When YZn2Zr in P4/mmm is calculated with DFT (PBEsol), the conventional cell volume (Z = 1) is 78.61 Å³ and the volume per atom is 19.65 Å³. We ran optB88-vdW on Br2HLa in R3m and found that its cell volume V (hexagonal axes, 12 atoms) is 306.8 Å³. We ran hybrid DFT (HSE06) on F4HgRb2 in P4/mmm and found that its unit-cell volume is 131.8 Å³ and its number of formula units Z is 1. We ran DFT (r2SCAN) on Ta2O5 in C2/m and found that its unit cell volume (Z = 2) is 244.8 Å³. When Ti2NbSn in Fm-3m is calculated with DFT (r2SCAN), the unit cell volume (Z = 4) is 285.0 Å³. When In2N3Y in P-3m1 is calculated with WC, the volume of the unit cell (6 atoms) is 78.53 Å³. We ran DFT (PBEsol) on As4Hf5Mn in C2/m and found that its volume of the conventional unit cell (20 atoms) is 361.0 Å³. When BaSrCa4P2As2 in I4mm is calculated with PBEsol+D3(BJ), the conventional cell volume is 651.8 Å³, the number of formula units Z is 2 and the volume per atom is 32.59 Å³.